B$_{8}$O (Cm, No. 8), at 300 K by r2SCAN → intragrain lattice thermal conductivity along a for a grain size of 100 nm 33 W/(m K), lattice thermal conductivity along the b axis within a single 100 nm grain 31 W/(m K), lattice contribution to the thermal conductivity along c within one grain of size 100 nm 24 W/(m K)
CrO$_{8}$Pt$_{3}$ (P6$_{3}$mc, No. 186) by HSE06 → optical permittivity ε$_{opt}$ 9.95, refractive index (RI) 3.15, Δn 0.555, sub-bandgap reflectance 0.269, electronic dipole polarizability 24.7 Å³ per formula unit
MgAg4Ga2 (Fddd) by r2SCAN → EFG tensor eigenvalue V$_{zz}$ for Mg 0.70 ×10²¹ V/m², EFG asymmetry parameter η at the Mg site 0.15, magnitude of C$_{Q}$(Mg) 3.39 MHz, frequency of the uppermost Mg NQR line 1.01 MHz, EFG tensor eigenvalue V$_{zz}$ for Ag 3.92 ×10²¹ V/m², EFG asymmetry parameter η at the Ag site 0.79
NbTaTi$_{3}$ (C2/m, No. 12) by r2SCAN → resistivity–mean free path product along the worst axis 20.6 ×10⁻¹⁶ Ω m²
Rb2Li3Br5 (C2/m) by r2SCAN+rVV10 → hole effective mass at 5° from the c axis 0.83 m₀, m$_{h}$ at 5° to the (100) plane normal 5.0 m₀, hole effective mass along b 5.9 m₀
α-W(110)/rhombohedral Sb$_{2}$Te$_{2}$Se(0001) interface by r2SCAN+rVV10 → smallest cross-interface atomic separation 2.68 Å, dipole-induced potential shift at the interface 0.57 eV
PdRuSi$_{2}$Y (I-4m2, No. 119) by r2SCAN → 11 component of the elastic stiffness tensor in Voigt notation 258 GPa, 12 component of the elastic stiffness tensor in Voigt notation 126 GPa, 13 component of the elastic stiffness tensor in Voigt notation 97.0 GPa, 33 component of the elastic stiffness tensor in Voigt notation 265 GPa, 44 component of the elastic stiffness tensor in Voigt notation 92.9 GPa, 66 component of the elastic stiffness tensor in Voigt notation 126 GPa
TaTi (P2$_{1}$/m, No. 11) by r2SCAN → mean Ti Bader volume 13.6 Å³, mean Ta Bader volume 21.6 Å³
beta-Cu2V2O7 (C2/c), neutral O vacancy, site 8f at 0.23 0.1 0.86, O-rich by r2SCAN → formation energy of the unrelaxed defect 4.27 eV, change in total magnetic moment 2 μB
As$_{2}$BaTe$_{4}$ (Fdd2, No. 43) by r2SCAN+rVV10 → conduction-band density-of-states effective mass 1.3 m₀, effective density of states in the conduction band at 300 K 3.6e+19 per cm³, energy separation between the two lowest conduction bands 0.66 eV, hole mass 0.86 m₀, DOS effective mass m*$_{DOS}$ (holes) 1.5 m₀, valence band effective density of states N$_{v}$ at 300 K 4.5e+19 per cm³
A-type La$_{2}$O$_{3}$, hafnium-nitrogen pair (Hf$_{La}$–N$_{O}$) by PBE0 (remark: the host may rearrange around N_O(+2)) → association energy (Hf$_{La}^{+}$ + N$_{O}^{2+}$ -> (Hf$_{La}$–N$_{O}$)$^{3+}$, > 0 is attractive) 0.59 eV
Ag4TiTe4 (I-42m), at 300 K by r2SCAN+rVV10 → median MFP of heat-carrying phonons 36 nm, median group velocity of heat-carrying phonons 1.2 km/s, median heat-carrier lifetime 28 ps